Calculations on monoclinic Hf1 Nb2 Ta8 (No. 12) with r2SCAN yield an energy above the convex hull of 46 meV per atom, a cohesive energy (E_coh) of 7.50 eV per atom, a density of states at the Fermi level of 1.34 per eV per atom, an unrenormalised electronic heat capacity coefficient of 34.6 mJ/(mol K²), a D_calc of 14.87 g cm⁻³ and a SOC-corrected formation energy of 0.038 eV per atom. With r2SCAN+rVV10, we obtain for hexagonal As1 Au2 Ba2 Sb1 (No. 187) an energy above the convex hull of 14 meV per atom, a cohesive energy (E_coh) of 4.05 eV per atom, a density of states at the Fermi level of 0.06 per eV per atom, an unrenormalised electronic heat capacity coefficient of 0.78 mJ/(mol K²), a D_calc of 8.30 g cm⁻³ and a SOC-corrected formation energy of -1.058 eV per atom.